DFT results

CsAc(HF2)2F2 in C2/c by r2SCAN -> r2SCAN gap without the coupling 7.46 eV